Calculated properties

Within r2SCAN+rVV10, Sr2Sn3Bi3 (P-62m, No. 189) is found to have an E above hull of 107 meV/atom, a cohesive energy of 3.17 eV/atom, a density of states at the Fermi energy of 0.37 per eV per atom, an unenhanced Sommerfeld coefficient γ of 7.04 mJ/(mol K²), a crystal density of 7.40 g/cc and a ΔEf with SOC of -0.428 eV/atom. La2IrGe3 (Pmm2, No. 25) was studied in DFT-r2SCAN, where its E above hull equals 44 meV/atom, its cohesive energy equals 5.33 eV/atom, its density of states at the Fermi energy equals 0.50 per eV per atom, its unenhanced Sommerfeld coefficient γ equals 7.02 mJ/(mol K²), its crystal density equals 8.21 g/cc and its ΔEf with SOC equals -0.891 eV/atom. Within PBEsol+DMFT, C15 LaNi2 (Fd-3m, No. 227) is found to have a Sommerfeld coefficient of 3.366 mJ/(mol K²). In experiments on LaNi2 (phase not stated), the Sommerfeld coefficient is 12.519 mJ/(mol K²) (low-temperature heat capacity). Rb3Co2Cl8 (R-3m, No. 166) was studied in r2SCAN+U+rVV10, where its E above hull equals 46 meV/atom, its density of states at the Fermi energy equals 0.57 per eV per atom, its unenhanced Sommerfeld coefficient γ equals 17.3 mJ/(mol K²) and its crystal density equals 2.90 g/cc. Ag4Au5Sn (P4/mmm, No. 123) was studied in DFT-r2SCAN, where its E above hull equals 58 meV/atom, its cohesive energy equals 3.22 eV/atom, its density of states at the Fermi energy equals 0.28 per eV per atom, its unenhanced Sommerfeld coefficient γ equals 6.5 mJ/(mol K²), its crystal density equals 13.9 g/cc and its ΔEf with SOC equals -0.023 eV/atom. β-MoB (Cmcm, No. 63) was studied in PBEsol+DMFT, where its Sommerfeld coefficient equals 2.302 mJ/(mol K²). Experiment gives MoB (phase not stated) a Sommerfeld coefficient of 2.32 mJ/(mol K²). Within PBEsol+DMFT, Ni2In (Cmcm) is found to have a Sommerfeld coefficient of 6.909 mJ/(mol K²). Within DFT-r2SCAN, TaNb2Rh (P42/mmc) is found to have an E above hull of 0.0 meV/atom, a cohesive energy of 6.90 eV/atom, a density of states at the Fermi energy of 0.49 per eV per atom, an unenhanced Sommerfeld coefficient γ of 4.64 mJ/(mol K²), a crystal density of 11.45 g/cc and a ΔEf with SOC of -0.336 eV/atom. TaRh3B (Pm-3m, No. 221) was studied in PBEsol+DMFT, where its Sommerfeld coefficient equals 16.965 mJ/(mol K²). MgZnNI (Pnma, No. 62) was studied in DFT-r2SCAN, where its CV at 50 K equals 32.0 J/(mol K), its CV at 100 K equals 54.0 J/(mol K), its CV at 200 K equals 73.6 J/(mol K), its CV at 298 K equals 84.0 J/(mol K), its CV at 600 K equals 94.8 J/(mol K) and its CV at 1000 K equals 98.0 J/(mol K). Within PBEsol+DMFT, Sc4RuCo (P4/mmm) is found to have a Sommerfeld coefficient of 17.076 mJ/(mol K²). Within r2SCAN+rVV10, Ba2Sc2Bi2As (I4/mmm, No. 139) is found to have an E above hull of 66 meV/atom, a cohesive energy of 4.15 eV/atom, a density of states at the Fermi energy of 0.87 per eV per atom, an unenhanced Sommerfeld coefficient γ of 14.28 mJ/(mol K²), a crystal density of 6.16 g/cc and a ΔEf with SOC of -1.132 eV/atom. La2MnAgN (P4/mmm) was studied in DFT-r2SCAN, where its E above hull equals 3 meV/atom, its cohesive energy equals 4.47 eV/atom, its density of states at the Fermi energy equals 0.75 per eV per atom, its unenhanced Sommerfeld coefficient γ equals 8.85 mJ/(mol K²) and its crystal density equals 6.99 g/cc. Within PBEsol+DMFT, Ti3Zn2Ge (P4/mmm, No. 123) is found to have a Sommerfeld coefficient of 19.836 mJ/(mol K²). Sb4AsTe7 (P-3m1, No. 164) was studied in r2SCAN+rVV10, where its E above hull equals 47 meV/atom, its cohesive energy equals 2.71 eV/atom, its density of states at the Fermi energy equals 0.41 per eV per atom, its unenhanced Sommerfeld coefficient γ equals 11.5 mJ/(mol K²), its crystal density equals 6.40 g/cc and its ΔEf with SOC equals -0.056 eV/atom. Ag3Sn with 1/6 substitution of Sn atoms by Ga was studied in DFT-r2SCAN, where its relative volume change upon formation from the pure elements equals -5.09 %, its formation enthalpy ΔHf equals -0.00703 eV/atom and its E(compound) − E(competing phases) equals 0.0055 eV/atom. Ru2BiO6 (P-31m) (+3% biaxial strain in the (0001) plane) was studied in PBEsol+DMFT, where its Sommerfeld coefficient equals 60.912 mJ/(mol K²). MgVO2 (Fd-3m, No. 227) was studied in r2SCAN+U, where its CV at 50 K equals 3.2 J/(mol K), its CV at 100 K equals 20.0 J/(mol K), its CV at 200 K equals 56.8 J/(mol K), its CV at 298 K equals 75.6 J/(mol K), its CV at 600 K equals 92.8 J/(mol K) and its CV at 1000 K equals 97.2 J/(mol K). Within DFT-r2SCAN, Co2Al (Cmmm, No. 65) is found to have an E above hull of 30 meV/atom, a cohesive energy of 4.68 eV/atom, a density of states at the Fermi energy of 0.32 per eV per atom, an unenhanced Sommerfeld coefficient γ of 2.25 mJ/(mol K²) and a crystal density of 7.02 g/cc. Within DFT-r2SCAN, FeRhPt2 (I4/mmm, No. 139) is found to have an E above hull of 35 meV/atom, a cohesive energy of 5.60 eV/atom, a density of states at the Fermi energy of 0.59 per eV per atom, an unenhanced Sommerfeld coefficient γ of 5.56 mJ/(mol K²), a crystal density of 15.87 g/cc and a ΔEf with SOC of -0.228 eV/atom. Within PBEsol+DMFT, CrSi2 (Fddd, No. 70) (+3% biaxial strain in the (001) plane, other dimensions held) is found to have a Sommerfeld coefficient of 0.324 mJ/(mol K²). Within PBEsol+DMFT, Cu2OSe (I-42d, No. 122) is found to have a Sommerfeld coefficient of 3.512 mJ/(mol K²). Within PBEsol+DMFT, Co2GaGe (Fm-3m) (+2.25% uniaxial strain along [111]) is found to have a Sommerfeld coefficient of 26.768 mJ/(mol K²). LiMgCoPb (F-43m, No. 216) was studied in PBEsol+DMFT, where its Sommerfeld coefficient equals 10.632 mJ/(mol K²). C5A3 (Ca5Al6O14) was studied in DFT-r2SCAN, where its entropy of lattice vibrations at 50 K equals 20 J/(mol K), its entropy of lattice vibrations at 100 K equals 88 J/(mol K), its entropy of lattice vibrations at 200 K equals 258 J/(mol K), its entropy of lattice vibrations at 298 K equals 412 J/(mol K), its entropy of lattice vibrations at 600 K equals 770 J/(mol K) and its entropy of lattice vibrations at 1000 K equals 1068 J/(mol K). Y12Ru6Bi (Im-3, No. 204) was studied in DFT-r2SCAN, where its E above hull equals 69 meV/atom, its cohesive energy equals 5.06 eV/atom, its density of states at the Fermi energy equals 0.78 per eV per atom, its unenhanced Sommerfeld coefficient γ equals 35.0 mJ/(mol K²), its crystal density equals 6.44 g/cc and its ΔEf with SOC equals -0.341 eV/atom. CaMgBi (I4/mmm, No. 139) was studied in r2SCAN+rVV10, where its E above hull equals 22 meV/atom, its cohesive energy equals 2.92 eV/atom, its density of states at the Fermi energy equals 0.19 per eV per atom, its unenhanced Sommerfeld coefficient γ equals 1.32 mJ/(mol K²), its crystal density equals 5.43 g/cc and its ΔEf with SOC equals -0.708 eV/atom. Within DFT-r2SCAN, Rh2CuIn (Fm-3m, No. 225) is found to have an E above hull of 54 meV/atom, a cohesive energy of 4.51 eV/atom, a density of states at the Fermi energy of 0.75 per eV per atom, an unenhanced Sommerfeld coefficient γ of 7.08 mJ/(mol K²) and a crystal density of 10.89 g/cc. NbRh6Pt2 (C2/m, No. 12) was studied in DFT-r2SCAN, where its E above hull equals 32 meV/atom, its cohesive energy equals 5.89 eV/atom, its density of states at the Fermi energy equals 1.01 per eV per atom, its unenhanced Sommerfeld coefficient γ equals 21.33 mJ/(mol K²), its crystal density equals 14.08 g/cc and its ΔEf with SOC equals -0.282 eV/atom. Within DFT-r2SCAN, Ba4PtSi3 (Pmm2, No. 25) is found to have an E above hull of 91 meV/atom, a cohesive energy of 4.10 eV/atom, a density of states at the Fermi energy of 0.48 per eV per atom, an unenhanced Sommerfeld coefficient γ of 9.12 mJ/(mol K²), a crystal density of 5.43 g/cc and a ΔEf with SOC of -0.610 eV/atom. Within DFT-r2SCAN, Pd14CuBi (Amm2, No. 38) is found to have an E above hull of 40 meV/atom, a cohesive energy of 4.03 eV/atom, a density of states at the Fermi energy of 1.15 per eV per atom, an unenhanced Sommerfeld coefficient γ of 43.4 mJ/(mol K²), a crystal density of 11.95 g/cc and a ΔEf with SOC of -0.037 eV/atom. Ag6SiF12 (R-3, No. 148) was studied in DFT-r2SCAN, where its CV at 50 K equals 158 J/(mol K), its CV at 100 K equals 262 J/(mol K), its CV at 200 K equals 369 J/(mol K), its CV at 298 K equals 414 J/(mol K), its CV at 600 K equals 456 J/(mol K) and its CV at 1000 K equals 467 J/(mol K).